formula	space group	system	theory	remark	result
Bi2WO6	Cmc21	electron transport	HSE06 + spin-orbit coupling	-	S at carrier concentration 1e+18 cm⁻³ and T = 600 K -598 uV/K; S at carrier concentration 1e+19 cm⁻³ and T = 600 K -400 uV/K; S at carrier concentration 1e+20 cm⁻³ and T = 600 K -205 uV/K; S at carrier concentration 1e+21 cm⁻³ and T = 600 K -58 uV/K
kesterite-type Cu2ZnGeTe4	-	electron transport	r²SCAN + spin-orbit coupling	The undoped crystal's own electrons and holes change the coefficient by 10 μV/K or more up to 10¹⁹ per cm³ at 300 K, up to 10²⁰ at 600 K and up to 10²⁰ at 900 K, and the second set's often at heavier doping and lower temperature too. Those values hang on the overlap, and on giving electrons and holes the same relaxation time. r2SCAN can close a real gap. HSE06 gives these bands a gap of 0.37 eV	S at carrier concentration 1e+18 cm⁻³ and T = 600 K -16 uV/K; S at carrier concentration 1e+19 cm⁻³ and T = 600 K -28 uV/K; S at carrier concentration 1e+20 cm⁻³ and T = 600 K -87 uV/K; S at carrier concentration 1e+21 cm⁻³ and T = 600 K -62 uV/K
Na7Al3O8	P-1	p-type carriers	r²SCAN + spin-orbit coupling	The holes are so heavy that they may hop rather than move in bands, which the calculation assumes	S at carrier concentration 1e+18 cm⁻³ and T = 600 K 799 uV/K; S at carrier concentration 1e+19 cm⁻³ and T = 600 K 601 uV/K; S at carrier concentration 1e+20 cm⁻³ and T = 600 K 402 uV/K; S at carrier concentration 1e+21 cm⁻³ and T = 600 K 202 uV/K
KCaBe2(BO3)2F	P-31c	electrons	r²SCAN + spin-orbit coupling	-	S at carrier concentration 1e+18 cm⁻³ and T = 600 K -518 uV/K; S at carrier concentration 1e+19 cm⁻³ and T = 600 K -322 uV/K; S at carrier concentration 1e+20 cm⁻³ and T = 600 K -146 uV/K
CaCuAsO4	Imma	holes	r²SCAN + spin-orbit coupling	-	S at carrier concentration 1e+18 cm⁻³ and T = 600 K 682 uV/K; S at carrier concentration 1e+19 cm⁻³ and T = 600 K 484 uV/K; S at carrier concentration 1e+20 cm⁻³ and T = 600 K 290 uV/K; S at carrier concentration 1e+21 cm⁻³ and T = 600 K 116 uV/K
YAP (YAlO3)	-	electron transport	HSE06 + spin-orbit coupling	-	S at carrier concentration 1e+18 cm⁻³ and T = 600 K -701 uV/K; S at carrier concentration 1e+19 cm⁻³ and T = 600 K -502 uV/K; S at carrier concentration 1e+20 cm⁻³ and T = 600 K -305 uV/K; S at carrier concentration 1e+21 cm⁻³ and T = 600 K -126 uV/K
Mg3N2	R-3c	electron transport	HSE06 + spin-orbit coupling	-	S at carrier concentration 1e+18 cm⁻³ and T = 600 K -385 uV/K; S at carrier concentration 1e+19 cm⁻³ and T = 600 K -197 uV/K; S at carrier concentration 1e+20 cm⁻³ and T = 600 K -63 uV/K
Mg7SiN6	Ibam	p-type carriers	r²SCAN + spin-orbit coupling	-	S at carrier concentration 1e+18 cm⁻³ and T = 600 K 662 uV/K; S at carrier concentration 1e+19 cm⁻³ and T = 600 K 464 uV/K; S at carrier concentration 1e+20 cm⁻³ and T = 600 K 275 uV/K; S at carrier concentration 1e+21 cm⁻³ and T = 600 K 131 uV/K